Calculated properties

BEEF-vdW run on TcRbF6 (No. 225), +2% (110) biaxial strain finished: strain energy per atom = 0.606 meV per atom, average in-plane stress (σ_xx + σ_yy)/2 (tensile > 0) = 0.310 GPa
PET-OMat-S (machine-learned potential) run on Ir7Nb5 (No. 25), +2.4% (001) biaxial strain finished: strain energy per atom = 23.33 meV per atom, average in-plane stress (σ_xx + σ_yy)/2 (tensile > 0) = 9.104 GPa
PET-OMAD-S (machine-learned potential) run on La2PdAs2 (P63/mmc), +3% biaxial strain in the (0001) plane, other dimensions held finished: strain energy per atom = 27.28 meV per atom, average in-plane stress (σ_xx + σ_yy)/2 (tensile > 0) = 5.669 GPa
PBEsol run on B5Bi2As2Sb (No. 160), +2% (0001) biaxial strain finished: strain energy per atom = 10.48 meV per atom, average in-plane stress (σ_xx + σ_yy)/2 (tensile > 0) = 4.736 GPa
r²SCAN run on Zn2STe (No. 156), under uniaxial strain of +3% in the [0001] direction, other dimensions fixed finished: strain energy per atom = 7.564 meV per atom, axial stress under uniaxial loading (tensile positive) = 3.607 GPa
Tersoff (force field) run on orthorhombic tridymite (SiO2) (No. 20), -0.5% (001) biaxial strain finished: strain energy per atom = 0.348 meV per atom, average in-plane stress (σ_xx + σ_yy)/2 (tensile > 0) = -0.711 GPa
PBEsol run on AlInAuCuTe4 (No. 82), -0.8% (110) biaxial strain finished: strain energy per atom = 1.044 meV per atom, average in-plane stress (σ_xx + σ_yy)/2 (tensile > 0) = -0.719 GPa
PBEsol run on A-type Y2O3 (No. 164), +2.4% (0001) biaxial strain finished: strain energy per atom = 12.97 meV per atom, average in-plane stress (σ_xx + σ_yy)/2 (tensile > 0) = 6.405 GPa
optB86b-vdW run on Al3BP3As (No. 25), +0.75% (001) biaxial strain finished: strain energy per atom = 0.949 meV per atom, average in-plane stress (σ_xx + σ_yy)/2 (tensile > 0) = 1.089 GPa
PBEsol run on K2S3 (No. 36), +0.8% axial strain in the [100] direction finished: strain energy per atom = 0.137 meV per atom, axial stress under uniaxial loading (tensile positive) = 0.249 GPa
r²SCAN run on cinnabar CdTe, -1.2% (10-10) biaxial strain finished: strain energy per atom = 2.371 meV per atom, average in-plane stress (σ_xx + σ_yy)/2 (tensile > 0) = -0.921 GPa
MACE-MPA-0 (machine-learned potential) run on InAg2PdCo (No. 156), +2.4% biaxial strain parallel to (0001), zero out-of-plane strain finished: strain energy per atom = 12.47 meV per atom, average in-plane stress (σ_xx + σ_yy)/2 (tensile > 0) = 4.212 GPa
OFR2 run on RhIrSi2 (No. 11), +0.5% (010) biaxial strain finished: strain energy per atom = 0.678 meV per atom, average in-plane stress (σ_xx + σ_yy)/2 (tensile > 0) = 1.519 GPa
r²SCAN run on Ti4SrBa5O14 (No. 38), +1% axial strain in the [001] direction finished: strain energy per atom = 0.584 meV per atom, axial stress under uniaxial loading (tensile positive) = 1.601 GPa
PBEsol run on Zn4CdSe5 (No. 160), -0.75% (0001) biaxial strain finished: strain energy per atom = 0.966 meV per atom, average in-plane stress (σ_xx + σ_yy)/2 (tensile > 0) = -0.887 GPa
MACE-MPA-0 (machine-learned potential) run on BiBa2Li2Sb (No. 74), -2% (001) biaxial strain finished: strain energy per atom = 5.048 meV per atom, average in-plane stress (σ_xx + σ_yy)/2 (tensile > 0) = -1.282 GPa
PBEsol run on corundum-type Ga2O3, [0001]–[11-20] shear strain: +0.75% finished: strain energy per atom = 0.141 meV per atom, σ_shear = 0.603 GPa
MACE-MPA-0 (machine-learned potential) run on TiZr2HfO8 (No. 21), +3% (010) biaxial strain finished: strain energy per atom = 17.90 meV per atom, average in-plane stress (σ_xx + σ_yy)/2 (tensile > 0) = 6.803 GPa
CHGNet 0.3.0+D3(BJ) (machine-learned potential) run on WS2 (No. 187), +1.5% (0001) biaxial strain finished: strain energy per atom = 5.656 meV per atom, average in-plane stress (σ_xx + σ_yy)/2 (tensile > 0) = 3.227 GPa
PBEsol run on Y2CS (No. 160), -1.5% (11-20) biaxial strain finished: strain energy per atom = 6.629 meV per atom, average in-plane stress (σ_xx + σ_yy)/2 (tensile > 0) = -3.684 GPa
r²SCAN run on Ge2SiN4 (No. 74), -2.25% biaxial strain parallel to (001), zero out-of-plane strain finished: strain energy per atom = 19.60 meV per atom, average in-plane stress (σ_xx + σ_yy)/2 (tensile > 0) = -15.79 GPa
r²SCAN run on AgLa5S8 (No. 82), +1.6% (100) biaxial strain finished: strain energy per atom = 3.918 meV per atom, average in-plane stress (σ_xx + σ_yy)/2 (tensile > 0) = 1.671 GPa
r²SCAN run on RbUO3Cl (P21/m), +1% uniaxial strain along [100] finished: strain energy per atom = 0.273 meV per atom, axial stress under uniaxial loading (tensile positive) = 0.404 GPa
PET-OMAD-S+D3(BJ) (machine-learned potential) run on cubic TiS2 (No. 227), -1% (110) biaxial strain finished: strain energy per atom = 1.329 meV per atom, average in-plane stress (σ_xx + σ_yy)/2 (tensile > 0) = -1.261 GPa